formula	space group	system	functional	remark	result
Rb2MgCdF6	Fm-3m	+2% biaxial strain in the (001) plane, other dimensions held	r2SCAN	-	calculated band gap 5.78 eV
Li2MnWO6	R3	-	r2SCAN+U	-	distance to the next valence band of its spin 0.05 eV
tetragonal Cd2SiS4	I-42m	lattice fixed to that of Hg2SiS4	r2SCAN	without LO-TO splitting	highest zone-center phonon frequency 525 cm⁻¹
Mg2RuGe2	C2/m	-	r2SCAN	-	volume 17.9 Å³ per atom
monoclinic TaVSe4	C2/m	-	r2SCAN+rVV10	-	bulk modulus 37 GPa
β-triberyllium dinitride	-	biaxially strained by +2.4% in the (0001) plane	r2SCAN	-	lowest optical phonon at the zone centre (negative if imaginary) 199.5 cm⁻¹
rhombohedral Na3Pu3TaS8	R-3m	-	r2SCAN	-	sizes of spin moments (with spin-orbit coupling, Pu) 4.58 μB; sizes of spin moments (with spin-orbit coupling, Ta) 0.42 μB; net spin moment (with spin-orbit coupling) 15.50 μB per formula unit
rhombohedral magnesium carbodiimide	R-3m	[11-20] axis strained by -2.4%, remaining dimensions unchanged	sX-LDA	-	calculated band gap 4.56 eV
rhombohedral InCrO3	R-3	-	r2SCAN+U	-	rms displacement along one axis at 0 K (In) 0.032 Å; rms displacement along one axis at 0 K (Cr) 0.035 Å; rms displacement along one axis at 0 K (O) 0.052 Å
Mn4RhS8	C2/m	at 600 K	r2SCAN	-	frequency below which heat is carried in 100 nm grains (50%) 68 cm-1; frequency below which heat is carried in 100 nm grains (90%) 135 cm-1
monoclinic MnNpCl5	C2/c	-	r2SCAN+U	-	volume 33.4 Å³ per atom
orthorhombic Ru3CuGa4	Pmmm	-	r2SCAN	-	mean Bader basin volume (Ru) 16.6 Å³; mean Bader basin volume (Cu) 12.4 Å³; mean Bader basin volume (Ga) 11.4 Å³
cubic ScFe10Co5Be32	F-43m	element: Fe	r2SCAN	-	range of the isomer shifts of ⁵⁷Fe's sites 0.01 mm/s; quadrupole splitting of ⁵⁷Fe 0.49 mm/s
monoclinic ordered Bi2S0.5Se0.5Te2	Cm	-	HSE06+D3(BJ)	-	calculated smallest direct gap 1.117 eV; hole mass (harmonic mean over directions) 0.276 m_e
hexagonal zinc monoxide	P63mc	conduction electrons	r2SCAN + SOC	-	Seebeck coefficient at 600 K (doping 1e+18 per cm³) -371 μV/K; Seebeck coefficient at 600 K (doping 1e+19 per cm³) -188 μV/K
hexagonal BaIn2P2	P63/mmc	-	DD-RSH-CAM with spin-orbit coupling	-	calculated excess of the least direct gap over the band gap by DD-RSH-CAM 0.00 eV